DFT results

## A15 Mo3Pt in Pm-3n
EAM (force field) results
unit cell volume: 128.3 Å³
number of atoms in the cell: 8
volume per atom: 16.04 Å³

## BaZnO2 in P3121
BEEF-vdW results
volume of the unit cell: 211.5 Å³
number of formula units Z: 3

## AuPt in P4/mmm
revPBE results
volume of the unit cell (Z = 1): 34.20 Å³

## BaSr2Ca2O5 in C2/m
HSE results
unit cell volume: 331.5 Å³
number of atoms in the cell: 20
volume per atom: 16.57 Å³

## LaPd4Al3 in C2/m
r²SCAN results
unit cell volume (16 atoms): 283.4 Å³
volume per atom: 17.71 Å³

## FeMn$_3$Sc$_2$ in Cmcm
r²SCAN results
unit cell volume (24 atoms): 383.5 Å³

## MoMg$_3$N$_4$ in Pmn2$_1$
r²SCAN results
cell volume V: 204.0 Å³
number of atoms in the cell: 16
volume per atom: 12.75 Å³

## Ti2B in Fd-3m
PET-OMAD-S (machine-learned potential) results
unit cell volume: 676.6 Å³
number of formula units Z: 16
volume per atom: 14.10 Å³

## GaPtCa in P6$_3$/mmc
GGA-PBEsol results
volume of the unit cell: 121.0 Å³
number of atoms in the cell: 6

## MoTaTi$_2$Ge$_2$ in Pmc2$_1$
GGA-PBEsol results
volume of the unit cell (12 atoms): 191.5 Å³
volume per atom: 15.95 Å³

## trilithium vanadate in P2/c
GGA-PBE results
unit-cell volume: 139.4 Å³
number of atoms in the cell: 16

## Bi$_2$PbCd in R$\bar{3}$m
GGA-PBE results
unit cell volume (hexagonal axes): 386.6 Å³
number of atoms in the cell: 12
volume per atom: 32.22 Å³

## Ga$_3$Ba$_2$Ge in P6/mmm
MACE-MPA-0 (machine-learned potential) results
volume of the unit cell: 340.9 Å³
number of formula units Z: 2
volume per atom: 28.41 Å³

## Sc2Al3 in P4/m
rSCAN results
unit cell volume: 186.6 Å³
number of formula units Z: 2

## lithium zinc thiophosphate in I$\bar{4}$
GGA-PBEsol results
volume of the conventional unit cell (14 atoms): 291.2 Å³
volume per atom: 20.80 Å³

## barium aluminum tantalate in P4/mmm
GGA-PBEsol results
volume of the unit cell (Z = 1): 127.1 Å³
volume per atom: 12.71 Å³